Calculated properties

When cubic tungsten ditelluride (WTe2) (Pa-3, No. 205) is calculated with r2SCAN+rVV10+SOC, the volume of the conventional unit cell (Z = 4) is 294.2 Å³ and the volume per atom is 24.52 Å³.
We ran DFT-r2SCAN on monoclinic AgTeO3 (P2_1/c, No. 14) and found that its volume of the conventional unit cell is 603.6 Å³ and its number of atoms in the cell is 40.